When hexagonal molybdenum monophosphide in P63/mmc is calculated with HSE, the N(E) within ~0.4 eV of E_F is 0.319 states/eV per atom.
We ran r²SCAN on orthorhombic Ti2CrIr2CuGa2 in Fmm2 and found that its N(E) within ~0.4 eV of E_F is 0.557 states/eV per atom, its spin polarization near the Fermi level is -50.58 %, its max. atomic spin moment m_s is 2.393 Bohr magnetons and its E_rel (reference: P-4m2 ordering, 100% unlike pairs) is 92.68 meV atom⁻¹.
We ran TASK on Co2TaN3 in C2/m and found that its N(E) within ~0.4 eV of E_F is 0.562 states/eV per atom.
We ran vdW-DF3-opt2 on a neutral Sc vacancy (VSc) (8-fold site) in tetragonal Sc-Ni-Cu compound Sc4NiCu3 in P4/mmm (32-atom simulation cell) and found that its N(E) within ~0.4 eV of E_F is 0.789 states/eV per atom.